cubic Y2O3, Ge–Ca complex (Ge_Y–Ca_Y) by HSE06 (remark: some electrons of Ca_Y–Ge_Y(-4) may be the host's own; some electrons of Ge_Y(-3) may be the host's own) → binding energy (positive if they attract) (Ca_Y(-1) + Ge_Y(-3) → Ca_Y–Ge_Y(-4)) -0.64 eV